Simulation summary

B2 uranium antimonide by DFT (PBEsol) → ΔE relative to the B1 phase -85.66 meV atom⁻¹, ν_VRH 0.353, polycrystalline P-wave velocity 3.333 km s⁻¹, transverse sound velocity vt of the polycrystalline aggregate 1.590 km s⁻¹, Debye temperature from elastic constants 183.0 K